Calculated properties

BaP4O11 [P21/c]
functional: r2SCAN
nearest-neighbour P–O distance: 1.46 Å
nearest-neighbour Ba–O distance: 2.62 Å

Ba2HfO4 [I4/mmm], +0.5% biaxial strain in the (110) plane
functional: HSE06@PBE
calculated Eg: 4.98 eV

Mn3Fe6CoNi5 [Cm]
functional: PET-OMat-S (machine-learned potential)
transverse elastic wave velocity in the polycrystal: 3.263 km s⁻¹
ΘD (elastic): 481.9 K

rhombohedral Cd₃BeS₂Te₂ [#160]
functional: r2SCAN
remark: doubtful
mean phonon thermal conductivity κph at a temperature of 300 K: 4.085 W/mK
c-axis lattice thermal conductivity at 300 K: 2.372 W/mK
orientation-averaged phonon thermal conductivity at 300 K for isotopically pure material: 4.202 W/mK

orthorhombic Rb₃TaTe₂Se₂ [#42]
functional: r2SCAN+rVV10
hole mass along the b-axis: 0.64 m₀
effective mass of holes in the c direction: 1.1 m₀
mh* along a: 3.2 m₀

YAgSe2 [P-421m]
functional: r2SCAN
remark: signs depend on the cell's orientation
piezoelectric stress coefficient e14: 0.02 C m⁻²
piezoelectric stress coefficient e36: -0.45 C m⁻²

Si5C3 [R3m], +2% uniaxial strain along [0001], other dimensions held
functional: rMS-RPBEl
calculated Eg: 0.00 eV

DyLuCu2O2Se2 [P4mm]
functional: r2SCAN shifted to the HSE06 gap
refractive index in the long-wavelength limit: 2.61
optical permittivity ε_opt: 6.81
optical constant n at 589 nm: 2.80
long-wavelength birefringence: 0.081
birefringence at 589 nm: 0.152
direct absorption edge (α = 1 μm⁻¹): 2.33 eV

Ca3Au2Sn3 [Cmcm]
functional: r2SCAN
DOS(EF): 0.35 per eV per atom

tetragonal WPt₈Cu [#139]
functional: r2SCAN
modulus of rigidity: 83 GPa
Young modulus: 225 GPa

Ba2Zr2O5 [P4/mmm]
functional: r2SCAN
fraction of incident sunlight absorbed by an opaque specimen: 79 %
visible light transmittance of a 10 nm film: 83 %
width of the photon-energy range with hyperbolic dispersion: 0.00 eV
average interband ε₂ between 800 and 2500 nm: 8.2

orthorhombic BaAgZn₂Ga [#44]
functional: r2SCAN
remark: metallic, and in good metals electrons carry most of the heat
bulk modulus divided by modulus of rigidity: 2.68
longitudinal wave velocity: 3.44 km s⁻¹
vt: 1.72 km s⁻¹
Debye velocity: 1.93 km s⁻¹
Debye temperature θD: 203 K
theoretical minimum κL: 0.48 W/mK

cubic BaZnTi₂N₄ [#198]
functional: r2SCAN+rVV10
ΔEf: -1.32 eV/atom

ZnS(110) [F4̄3m] with a Zn₂V₂O₇(021) [C2/m] overlayer
functional: r2SCAN+rVV10
W_sep: 0.64 J/m^2
shortest nearest-neighbour distance across the interface: 2.03 Å
interface dipole: 0.21 eV

rhombohedral Mg₄GeSi [#166]
functional: r2SCAN
calculated Eg: 0.43 eV

triclinic C₇H₁₄MnO₁₂ [#2]
functional: HSE06
maximum absolute site-projected moment within Mn spheres: 4.25 Bohr magnetons